Calculated properties

Within r2SCAN+rVV10, Sr$_2$BiGaSe$_5$ (Cmc2$_1$) (temperature: 300 K) is found to have a cubic anharmonic force as a percentage of the harmonic force at classical thermal displacements of 21, a percentage contribution of four-phonon processes to the scattering of heat-carrying phonons of 8 and a 100 × κ$_C$/(κ$_P$ + κ$_C$) of 12.
Pd$_2$PtSn$_4$ (C2/m) was studied in AM05 (remark: doubtful: it includes the strain energy of another functional's geometry), where its energy of mixing ΔE$_{mix}$ (reference states: Pd$_3$Sn$_4$ and Pt$_3$Sn$_4$, both in space group C2/m) equals -20.43 meV/atom.
Within HSEsol, KTP-type TlTiO(PO$_4$) is found to have a theoretical minimum direct band gap of 4.02 eV.
PbS2 (Fd-3m) was studied in HSE12s, where its theoretical bandgap equals 0.99 eV.
Within hybrid DFT (HSE06), YInO$_3$ (Ibca) is found to have a ΔE$_f$ of -2.64 eV/atom.
Within DFT (r2SCAN), a Ca$_5$Si$_3$/SiGe(110) Schottky junction is found to have an areal energy density of the interface of 0.166 J/m2.
Ni$_3$TiSb$_2$(PO$_4$)$_6$ (R3) was studied in r2SCAN+U, where its shear modulus equals 46.7 GPa, its Young's modulus (Y) equals 121 GPa, its negative ratio of transverse to axial strain equals 0.30, its mass per unit volume equals 3.83 g/cm3, its modulus of hydrostatic compression equals 100 GPa and its A$_U$ equals 0.24.
Within r2SCAN+rVV10, C$_9$H$_6$OS (Pc) is found to have a m$_e$* at 2° from c of 3.9 mₑ, an effective mass of conduction electrons along a direction inclined 2° to the reciprocal lattice vector a* of 7.9 mₑ and an electron effective mass m$_e$* along the b direction of 8.3 mₑ.
PtCo$_2$Ge$_4$ (R$\bar{3}$m) was studied in MACE-MPA-0 (machine-learned potential), where its V/N equals 15.3 A^3/atom.
RhZnAl3 (P21/c) was studied in DFT (r2SCAN), where its main component V$_{zz}$ of the EFG tensor at Rh equals -3.13 ×10²¹ V/m², its asymmetry parameter of the electric field gradient at Rh equals 0.01, its main component V$_{zz}$ of the EFG tensor at Zn equals 2.61 ×10²¹ V/m², its asymmetry parameter of the electric field gradient at Zn equals 0.89, its abs(C$_Q$) for Zn equals 7.69 MHz and its highest NQR transition frequency for Zn equals 2.07 MHz.
Within PBEsol+DMFT, PdB$_2$SiO$_6$ (R$\bar{3}$) is found to have a largest persistent d-electron local moment in the paramagnet of 1.722 μ_B and a largest instantaneous d-shell magnetic moment of 1.790 μ_B.
MgZr$_3$C (Pm$\bar{3}$m) was studied in PET-MAD-S 1.6 (machine-learned potential), where its V/N equals 19.3 A^3/atom.